Pd14GaTe [Amm2] / DFT-r2SCAN / average Bader volume of Pd: 15.5 Å³ / average Bader volume of Ga: 11.8 Å³ / average Bader volume of Te: 17.4 Å³
Ba12PtAg6 [R-3, #148] / DFT-r2SCAN / average Bader volume of Ba: 40.4 Å³ / average Bader volume of Pt: 48.8 Å³ / average Bader volume of Ag: 56.7 Å³
Mg30CoHfO32 [P4/mmm, #123] / r2SCAN+U / average Bader volume of Mg: 4.5 Å³ / average Bader volume of Co: 11.0 Å³ / average Bader volume of Hf: 11.4 Å³ / average Bader volume of O: 14.0 Å³
ordered La2NBr0.5Cl0.5 [P-6m2, #187] / DFT-r2SCAN / average Bader volume of La: 23.3 Å³ / average Bader volume of N: 15.5 Å³ / average Bader volume of Br: 30.6 Å³ / average Bader volume of Cl: 26.8 Å³